DFT results

Task: estimate the r2SCAN-L result for ScAuCo$_{4}$ (F$\bar{4}$3m, #216) (remark: doubtful: it includes the strain energy of another functional's geometry).
Answer: E$_{f}$ -0.19 eV per atom

Q: What does DFT-PBEsol give for SrCuAsF (P4/nmm, #129)?
A: The E$_{f}$ is -1.78 eV per atom.

Task: estimate the r2SCAN+rVV10 result for beta-Nb$_{3}$Br$_{8}$.
Answer: E$_{f}$ -1.12 eV per atom

Task: estimate the rev-vdW-DF2 result for SnWSe4 (P2/m).
Answer: E$_{f}$ -0.28 eV per atom

Q: What does DFT-r2SCAN give for YNiGa (Pnma)?
A: The E$_{f}$ is -0.66 eV per atom.

Q: What does DFT-HSE06 give for Mg$_{3}$NCl$_{2}$I (Pm, #6)?
A: The E$_{f}$ is -1.29 eV per atom.

Q: What does optB86b-vdW give for Zr$_{4}$Pt$_{4}$PbGeSn$_{2}$ (Cm, #8) (remark: doubtful: it includes the strain energy of another functional's geometry)?
A: The E$_{f}$ is -0.94 eV per atom.

Q: What does rMS-RPBEl give for CoPt$_{2}$Ni$_{3}$GeSi$_{5}$ (Pmm2, #25) (remark: doubtful: it includes the strain energy of another functional's geometry)?
A: The E$_{f}$ is -0.43 eV per atom.

Q: What does MACE-MPA-0 (machine-learned potential) give for FeCo$_{6}$Ni$_{2}$ (Immm, #71)?
A: The E$_{f}$ is 0.00 eV per atom.

Task: estimate the DFT (LDA) result for Mg2Sn5S5Se2 (R3m) (remark: doubtful: it includes the strain energy of another functional's geometry).
Answer: E$_{f}$ -0.74 eV per atom

Q: What does r2SCAN+rVV10 give for MgAuInS$_{2}$ (P2$_{1}$/m, #11)?
A: The E$_{f}$ is -0.93 eV per atom.

Task: estimate the PET-OMat-S (machine-learned potential) result for TaPt$_{2}$ (Immm, #71).
Answer: E$_{f}$ -0.76 eV per atom